First-principles data

CaMgIn (Pnma) / DFT-r2SCAN / share of sunlight that a flat surface absorbs 38 % / plasmonic quality −ε1/ε2 at 300 nm 0.53 / reflectance at 300 nm 47 % / transmittance of daylight through a film 10 nm thick 27 %
InNbS2 (P-6m2) / DFT-r2SCAN / share of sunlight that a flat surface absorbs 52 % / plasmonic quality −ε1/ε2 at 633 nm 0.00 / reflectance at 633 nm 40 % / transmittance of daylight through a film 10 nm thick 43 %
ZrWRe2 (Fm-3m) / DFT-r2SCAN / share of sunlight that a flat surface absorbs 38 % / plasmonic quality −ε1/ε2 at 633 nm 0.13 / reflectance at 633 nm 65 % / transmittance of daylight through a film 10 nm thick 14 % / contrast of the reflectance between polarisations at 633 nm 0 points / mean ε2 of the transitions between bands from 800 to 2500 nm 45.0
Y5PdTe4 (Cmcm) / DFT-r2SCAN / share of sunlight that a flat surface absorbs 57 % / plasmonic quality −ε1/ε2 at 633 nm 0.00 / reflectance at 633 nm 33 % / transmittance of daylight through a film 10 nm thick 57 % / contrast of the reflectance between polarisations at 633 nm 5 points / ratio of the second-greatest to the greatest of the three principal plasma energies 0.98
BaSrMg2Rh (Pmmn) / DFT-r2SCAN / share of sunlight that a flat surface absorbs 40 % / plasmonic quality −ε1/ε2 at 633 nm 0.52 / reflectance at 633 nm 56 % / transmittance of daylight through a film 10 nm thick 44 % / contrast of the reflectance between polarisations at 633 nm 13 points / mean ε2 of the transitions between bands from 800 to 2500 nm 31.8
Rh6CdAs4 (P-6m2) / DFT-r2SCAN / share of sunlight that a flat surface absorbs 47 % / plasmonic quality −ε1/ε2 at 633 nm 0.00 / reflectance at 633 nm 50 % / transmittance of daylight through a film 10 nm thick 25 % / contrast of the reflectance between polarisations at 633 nm 5 points / mean ε2 of the transitions between bands from 800 to 2500 nm 34.1
Pd3C2O2 (P-31m) / r²SCAN+rVV10 / share of sunlight that a flat surface absorbs 57 % / plasmonic quality −ε1/ε2 at 1064 nm 0.00 / reflectance at 1064 nm 37 % / transmittance of daylight through a film 10 nm thick 52 % / contrast of the reflectance between polarisations at 1064 nm 9 points / ratio of the second-greatest to the greatest of the three principal plasma energies 1
Zr3In2Pb3C2 (R-3m) / DFT-r2SCAN / share of sunlight that a flat surface absorbs 32 % / plasmonic quality −ε1/ε2 at 532 nm 0.43 / reflectance at 532 nm 67 % / transmittance of daylight through a film 10 nm thick 13 %
TaSeS (P21/m) / DFT-r2SCAN / share of sunlight that a flat surface absorbs 55 % / transmittance of daylight through a film 200 nm thick 1 %
nisbite (nickel diantimonide) / DFT-r2SCAN / share of sunlight that a flat surface absorbs 39 % / plasmonic quality −ε1/ε2 at 300 nm 0.70 / reflectance at 300 nm 60 % / transmittance of daylight through a film 10 nm thick 12 % / contrast of the reflectance between polarisations at 300 nm 5 points
CaGaSi (P-6m2) / DFT-r2SCAN / share of sunlight that a flat surface absorbs 54 % / plasmonic quality −ε1/ε2 at 250 nm 0.55 / reflectance at 250 nm 54 % / transmittance of daylight through a film 10 nm thick 43 %
BaCdIn2Pb (I4mm) / DFT-r2SCAN / share of sunlight that a flat surface absorbs 37 % / plasmonic quality −ε1/ε2 at 532 nm 0.37 / reflectance at 532 nm 63 % / transmittance of daylight through a film 10 nm thick 17 % / contrast of the reflectance between polarisations at 532 nm 4 points
Pt3CuGa8 (Pm-3m) / DFT-r2SCAN / share of sunlight that a flat surface absorbs 23 % / plasmonic quality −ε1/ε2 at 532 nm 0.83 / reflectance at 532 nm 60 % / transmittance of daylight through a film 10 nm thick 44 % / contrast of the reflectance between polarisations at 532 nm 0 points
PtZnSn (Pnma) / r²SCAN+rVV10 / share of sunlight that a flat surface absorbs 31 % / ratio of the second-greatest to the greatest of the three principal plasma energies 0.98
RhIrO4 (Cmmm) / DFT-r2SCAN / share of sunlight that a flat surface absorbs 64 % / transmittance of daylight through a film 200 nm thick 2 %
alpha-LuAlB4 / DFT-r2SCAN / share of sunlight that a flat surface absorbs 45 % / plasmonic quality −ε1/ε2 at 555 nm 0.00 / reflectance at 555 nm 46 % / contrast of the reflectance between polarisations at 555 nm 32 points / ratio of the second-greatest to the greatest of the three principal plasma energies 0.60
SrCu2As2 (I4/mmm) / DFT-r2SCAN / share of sunlight that a flat surface absorbs 52 % / plasmonic quality −ε1/ε2 at 800 nm 0.41 / reflectance at 800 nm 46 % / transmittance of daylight through a film 10 nm thick 48 % / contrast of the reflectance between polarisations at 800 nm 47 points
Nb3Si2 (P4/mbm) / DFT-r2SCAN / share of sunlight that a flat surface absorbs 43 % / plasmonic quality −ε1/ε2 at 633 nm 0.00 / reflectance at 633 nm 55 % / share of daylight that a film 10 nm thick passes 24 %
CaPdAu (Pnma) / DFT-r2SCAN / share of sunlight that a flat surface absorbs 46 % / plasmonic quality −ε1/ε2 at 555 nm 0.12 / reflectance at 555 nm 53 % / transmittance of daylight through a film 10 nm thick 35 % / contrast of the reflectance between polarisations at 555 nm 7 points
BaIrSi (P213) / DFT-r2SCAN / share of sunlight that a flat surface absorbs 54 % / plasmonic quality −ε1/ε2 at 633 nm 0.00 / reflectance at 633 nm 45 % / transmittance of daylight through a film 10 nm thick 25 % / contrast of the reflectance between polarisations at 633 nm 0 points / ratio of the second-greatest to the greatest of the three principal plasma energies 1
Pd6TlTe2 (I4mm) / r²SCAN+rVV10 / share of sunlight that a flat surface absorbs 37 % / plasmonic quality −ε1/ε2 at 633 nm 0.35 / reflectance at 633 nm 62 % / transmittance of daylight through a film 10 nm thick 23 % / contrast of the reflectance between polarisations at 633 nm 6 points
L12 zirconium trialuminide (Pm-3m) / DFT-r2SCAN / share of sunlight that a flat surface absorbs 37 % / plasmonic quality −ε1/ε2 at 633 nm 0.01 / reflectance at 633 nm 46 %
TlHf2N3 (R-3m) / r²SCAN+rVV10 / share of sunlight that a flat surface absorbs 65 % / plasmonic quality −ε1/ε2 at 633 nm 0.00 / reflectance at 633 nm 21 %
SrMgCd2 (Fm-3m) / DFT-r2SCAN / share of sunlight that a flat surface absorbs 28 % / plasmonic quality −ε1/ε2 at 532 nm 1.20 / reflectance at 532 nm 68 % / transmittance of daylight through a film 10 nm thick 40 % / contrast of the reflectance between polarisations at 532 nm 0 points